Simulation summary

r2SCAN run on YAg2InO4 in P-3m1, at 300 K finished: median MFP of heat-carrying phonons = 56 nm, thermal-conductivity-weighted median phonon group velocity = 2.9 km s⁻¹, τ_median of heat-conducting phonons = 18 ps
r²SCAN+U run on MgFeGeO4 in Imma, at 600 K finished: median MFP of heat-carrying phonons = 35 nm, thermal-conductivity-weighted median phonon group velocity = 4.0 km s⁻¹, τ_median of heat-conducting phonons = 7.2 ps